Computed values

Compound & Symmetry & Theory & Remark & Magnetic moment [μB/formula unit] \\
\hline
YBeSi3 & No. 107 & r2SCAN & - & 0.00 \\
Ti2Ta3AlC4 & No. 187 & r2SCAN & - & 0.00 \\
NaZnAs & No. 62 & r²SCAN+rVV10 & - & 0.00 \\
Sc4GaBiN & No. 63 & r2SCAN & - & 0.79 \\
β-manganese sulfide & - & revPBE & in its own antiferromagnetic order & 0.00 \\
CsUS3 & No. 194 & r²SCAN+rVV10 & - & 0.00 \\
MgSiSbP & I212121 & r2SCAN & - & 0.00 \\
Ni3Cu3Zn & No. 176 & r2SCAN & - & 0.00 \\
CaNi2Ge2 & No. 139 & PBEsol & - & 0.00 \\
ErAsSe & No. 62 & r2SCAN & 4f moments left out & 0.00 \\
ZrFe4Ga8 & No. 139 & r2SCAN & - & 0.00 \\
ZrMnSn & No. 129 & r2SCAN & - & 3.55 \\
FeCoPtNi & No. 119 & HISS & doubtful: the cells may be in different spin or electronic states, so their differences needn't come from the stated change; another spin order may be lower & 6.41 \\
LiAgLu2Te4 & No. 160 & HSE06 & - & 0.00 \\
Fe2UO6 & No. 12 & r2SCAN & - & 0.00 \\
CaGeBr4 & No. 166 & r²SCAN+rVV10 & - & 0.00 \\
KHBr2 & I4/mcm & r²SCAN+rVV10 & - & 0.00 \\
V6CrCo & No. 65 & r2SCAN & - & 0.00 \\
Sc5Al & Cm & r2SCAN & - & 1.7 \\
MnReB8 & No. 10 & WC & another spin order may be lower & 0.58 \\
H4CrNBr3 & No. 173 & HSE06 & another spin order may be lower & 4.00 \\
Hf2ZrMoO8 & No. 111 & PBE0 & another spin order may be lower & 2.00 \\
SiS2 (silicon disulfide) & No. 152 & rev-vdW-DF2 & - & 0.00 \\
CdS (cadmium sulfide) & No. 136 & r2SCAN & - & 0.00 \\